DFT results

When cubic SnSe (tin selenide) (F-43m) is calculated with LDA, the unit-cell volume is 285.1 Å³ and the number of formula units Z is 4.

When orthorhombic Ga3Ni (Cmcm) is calculated with r²SCAN, the conventional cell volume is 247.4 Å³ and the number of formula units Z is 4.

When tetragonal BiZrBaNaO6 (I-4m2) is calculated with GGA-PBE, the volume of the unit cell is 297.6 Å³ and the number of atoms in the cell is 20.

We ran r²SCAN+D3(BJ)-ATM+SOC on tetragonal AgPd2Sc (P4/mmm) and found that its unit cell volume is 64.32 Å³, its number of formula units Z is 1 and its volume per atom is 16.08 Å³.

When MgHg2Be2S5 (Imm2) is calculated with GGA-PBEsol, the unit cell volume is 396.4 Å³ and the number of formula units Z is 2.

We ran PET-OMAD-S (machine-learned potential) on cubic LaZn2Ca (Fm-3m) and found that its unit cell volume is 389.6 Å³, its number of atoms in the cell is 16 and its volume per atom is 24.35 Å³.

When LiV3O8 (P21/m) is calculated with PBE+D3, the volume of the unit cell (Z = 2) is 269.5 Å³.

We ran GGA-PBEsol on SiGe (Cm) and found that its unit cell volume (16 atoms) is 340.5 Å³ and its volume per atom is 21.28 Å³.

When tetragonal Rb2CF6 (I-42m) is calculated with GGA-PBE, the volume of the unit cell is 381.1 Å³ and the number of atoms in the cell is 18.

When orthorhombic Pt2TaAg (Pmm2) is calculated with GGA-PBEsol, the conventional cell volume (4 atoms) is 63.20 Å³.

When hexagonal ZnTe (zinc telluride) (P63mc) is calculated with PET-MAD-S 1.6 (machine-learned potential), the volume of the conventional unit cell (Z = 4) is 228.1 Å³.

When rhombohedral GaInTe2 (R3m) is calculated with PBE+D3(BJ), the cell volume (hexagonal axes) is 389.5 Å³, the number of formula units Z is 3 and the volume per atom is 32.45 Å³.

When WN (P63/mmc) is calculated with GGA-PBEsol, the unit cell volume (8 atoms) is 80.15 Å³ and the volume per atom is 10.02 Å³.

We ran r²SCAN on K2(NO3)I (R3m) and found that its unit-cell volume (hexagonal axes, 21 atoms) is 520.6 Å³.

When orthorhombic AlGa2BiN4 (Fmm2) is calculated with GGA-PBEsol (remark: doubtful: it relaxed to a cell whose proportions differ from the given one's by over 8%), the cell volume V (Z = 4) is 417.0 Å³.

We ran rSCAN on tetragonal ordered Ga0.5Al0.5Sb (P-4m2) and found that its cell volume V (4 atoms) is 116.9 Å³ and its volume per atom is 29.22 Å³.